{"formula": "α-MoO3", "sg": "Pnma", "xc": "PBE0", "remark": "it relaxed far from the starting structure; the highest of several in any direction", "longitudinal-optical (LO) phonon frequency at the Brillouin zone center [cm⁻¹]": 1105}